Computed values

intermetallic Ag$_{5}$ZnAl$_{6}$ [C2/m, #12] was studied in r2SCAN, where its elastic stiffness constant C$_{46}$ equals -12.3 GPa.

intermetallic FeAu$_{4}$ [I4/mmm, #139] was studied in r2SCAN, where its elastic stiffness constant C$_{11}$ equals 202 GPa, its elastic stiffness constant C$_{12}$ equals 120 GPa, its elastic stiffness constant C$_{13}$ equals 138 GPa, its elastic stiffness constant C$_{33}$ equals 174 GPa, its elastic stiffness constant C$_{44}$ equals 31.9 GPa and its elastic stiffness constant C$_{66}$ equals 18.9 GPa.

intermetallic La$_{3}$In$_{2}$Ga$_{4}$ [C2/m, #12] was studied in r2SCAN, where its elastic stiffness constant C$_{11}$ equals 122 GPa, its elastic stiffness constant C$_{12}$ equals 35.5 GPa, its elastic stiffness constant C$_{13}$ equals 29.9 GPa, its elastic stiffness constant C$_{22}$ equals 146 GPa, its elastic stiffness constant C$_{23}$ equals 38.6 GPa and its elastic stiffness constant C$_{33}$ equals 124 GPa.

Within r2SCAN, Ca$_{6}$Ag$_{3}$Si$_{5}$ (calcium silver silicide) [Cm, #8] is found to have an elastic stiffness constant C$_{46}$ of 0.8 GPa.

Within r2SCAN, intermetallic Pd$_{2}$ZrIn [Fm$\bar{3}$m, #225] is found to have an elastic stiffness constant C$_{11}$ of 174 GPa, an elastic stiffness constant C$_{12}$ of 141 GPa and an elastic stiffness constant C$_{44}$ of 58.9 GPa.

Within r2SCAN, CuAuSi$_{2}$ (copper gold silicide) [P2/m, #10] is found to have an elastic stiffness constant C$_{46}$ of 19.2 GPa.

Within r2SCAN, intermetallic Mg$_{4}$FeRh$_{5}$ [P4/mmm, #123] is found to have an elastic stiffness constant C$_{11}$ of 224 GPa, an elastic stiffness constant C$_{12}$ of 109 GPa, an elastic stiffness constant C$_{13}$ of 99.5 GPa, an elastic stiffness constant C$_{33}$ of 207 GPa, an elastic stiffness constant C$_{44}$ of 87.1 GPa and an elastic stiffness constant C$_{66}$ of 87.5 GPa.

Within r2SCAN+U, CrP$_{2}$O$_{6}$ [C2/c, #15] is found to have an elastic stiffness constant C$_{44}$ of 72.9 GPa, an elastic stiffness constant C$_{55}$ of 20.2 GPa, an elastic stiffness constant C$_{66}$ of 22.3 GPa, an elastic stiffness constant C$_{15}$ of -1.1 GPa, an elastic stiffness constant C$_{25}$ of -10.3 GPa and an elastic stiffness constant C$_{35}$ of -16.7 GPa.